DFT results

Calculations on Rh₄SrSb₂ (P4₂/mnm) with r2SCAN yield an elastic tensor component C11 of 174 GPa, an elastic tensor component C12 of 117 GPa, an elastic tensor component C13 of 113 GPa, an elastic tensor component C33 of 241 GPa, an elastic tensor component C44 of 65.7 GPa and an elastic tensor component C66 of 85.4 GPa.